- pyrochlore lutetium stannate, O vacancy (V_O), 48f site at (0.41, 0.12, 0.12): r2SCAN with HSE06 band edges (remark: further charges may be stable) luminescence band width at room temperature for capture of a hole by the defect with charge 0 0.64 eV
- U2SeS (R-3m, No. 166): r2SCAN mean Bader atomic volume of uranium 22.2 Å3, mean Bader atomic volume of selenium 27.2 Å3, mean Bader atomic volume of sulfur 23.1 Å3
- Sr2Sn3O8 (C2/m), holes: r2SCAN with spin–orbit coupling (remark: The holes are so heavy that they may hop rather than move in bands, which the calculation assumes) thermopower at room temperature for a doping level of 1e+18 cm⁻³ 753 μV/K, thermopower at room temperature for a doping level of 1e+19 cm⁻³ 554 μV/K, thermopower at room temperature for a doping level of 1e+20 cm⁻³ 356 μV/K, thermopower at room temperature for a doping level of 1e+21 cm⁻³ 163 μV/K
- CdGa2SnAs4 (I-42m, No. 121): r2SCAN with spin–orbit coupling (remark: The undoped crystal's own electrons and holes change the coefficient by 10 μV/K or more up to 10¹⁹ per cm³ at 600 K and up to 10¹⁹ at 900 K, and the second set's often at heavier doping and lower temperature too. Those values, of which some even have their sign reversed, hang on the gap, and on giving electrons and holes the same relaxation time. r2SCAN usually makes a gap too narrow. HSE06 gives these bands a gap of 0.57 eV) undoped electrical conductivity over relaxation time along the a axis at room temperature 0.017 ×10¹⁸ per Ω m s, undoped electrical conductivity over relaxation time along the a axis at 600 K 0.31 ×10¹⁸ per Ω m s, undoped electrical conductivity over relaxation time along the a axis at 900 K 0.97 ×10¹⁸ per Ω m s, intrinsic c-axis conductivity normalised by the relaxation time τ at room temperature 0.013 ×10¹⁸ per Ω m s, intrinsic c-axis conductivity normalised by the relaxation time τ at 600 K 0.24 ×10¹⁸ per Ω m s, intrinsic c-axis conductivity normalised by the relaxation time τ at 900 K 0.78 ×10¹⁸ per Ω m s
- Hf2Cr3Ir (P63/mmc): r2SCAN on-site magnetic moment m_Hf -0.15 Bohr magnetons, on-site magnetic moment m_Ir 0.04 Bohr magnetons
- wurtzite-stannite Cu2HgSiS4, neutral S vacancy (V_S), S-rich: r2SCAN+rVV10 formation energy E_f 2.1 eV
- Cu2MgSiS4 (I-42m, No. 121), Al substituting for Si (Al_Si): r2SCAN with HSE06 band edges acceptor level (1-/0) above Ev 0.20 eV, acceptor level (1-/0) below Ec 2.78 eV
- SnSi2As4 (P-42m): r2SCAN hull distance 69 meV/atom, atomization energy per atom 3.48 eV/atom, density ρ 4.72 g/cc, formation energy E_f calculated with spin–orbit coupling (SOC) -0.036 eV/atom
- Sr2PdCu3As4 (P-4m2, No. 115): r2SCAN EFG Vzz (Sr) -0.66 ×10²¹ V/m², EFG asymmetry parameter η at the Sr site 0.05, magnitude of the Sr quadrupole coupling constant 4.87 MHz, highest NQR transition frequency for Sr 0.811 MHz
- TaAgAu2 (R3m, No. 160): r2SCAN 5d orbital population per Ta atom (occupied states) 4.1, occupied Ta 5d band center relative to the Fermi level -2.53 eV, 4d orbital population per Ag atom (occupied states) 9.9, occupied Ag 4d band center relative to the Fermi level -4.61 eV, 5d orbital population per Au atom (occupied states) 9.6, occupied Au 5d band center relative to the Fermi level -5.00 eV
- SrPbSiO4 (P2_12_12_1, No. 19): r2SCAN splitting of the top two valence bands 0.00 eV
- Mg12PtIn3 (P4/mmm, No. 123), neutral native Pt interstitial (Pt_i), 32-atom simulation cell, with respect to the elemental phases: PET-MAD-S 1.6 (machine-learned potential) formation energy E_f -0.7 eV
- AgZn14Al (Amm2): r2SCAN real part of the dielectric function at 633 nm -33, imaginary permittivity ε″ at 633 nm 50
- Ho2HfS5 (Pnma), at 600 K: r2SCAN a-axis lattice thermal conductivity 1.4 W/mK, lattice thermal conductivity along the b axis 1.8 W/mK, c-axis phonon thermal conductivity kph 1.8 W/mK
- RuCu2Zn5 (I4/mmm, No. 139): r2SCAN EFG Vzz (Ru) 1.09 ×10²¹ V/m², EFG asymmetry parameter η at the Ru site 0.00, magnitude of the Ru quadrupole coupling constant 12.2 MHz, highest NQR transition frequency for Ru 3.65 MHz, EFG Vzz (Cu) 1.34 ×10²¹ V/m², EFG asymmetry parameter η at the Cu site 0.00
- Lu2WO6 (P2/c): r2SCAN enthalpy of formation -3.3 eV/atom
- TiSnO4 (I-4m2, No. 119): r2SCAN enthalpy of formation -2.6 eV/atom
- Ba2OTe (P4/nmm, No. 129), Te vacancy (V_Te): HSE06 double donor level (1+/2+) above Ev 1.63 eV, double donor level (1+/2+) below Ec 0.98 eV, donor level (0/1+) above Ev 2.52 eV, donor level (0/1+) below Ec 0.09 eV
- TaMnFeGe (F-43m, No. 216), 57Fe Mössbauer spectrum: r2SCAN δIS (Fe, rel. to α-Fe) 0.24 mm/s, nuclear quadrupole splitting of Fe 0.00 mm/s
- NiPd5S (P4/mmm): r2SCAN enthalpy of formation -0.1 eV/atom
- rock-salt silver(I) chloride (Fm-3m, No. 225): r2SCAN+D3(BJ) static dielectric constant 10 [experiment: static permittivity 12.3 (cerargyrite)]
- Fe(110)/Mo2C(111) interface: r2SCAN+rVV10 ideal work of separation (W_sep) 4.06 J/m^2, work of adhesion (capped at twice the metal surface energy) 4.06 J/m^2, contact angle 65 degrees, interfacial distance 1.48 angstrom
- Ga4AlP5 (I-4m2, No. 119), 6 GPa: PBEsol atomic volume 19 Å3/atom
- BaAgTeF (P4/nmm, No. 129), Ag 3d5/2 core level: HSE06 core-level binding energy referenced to the VBM 365.88 eV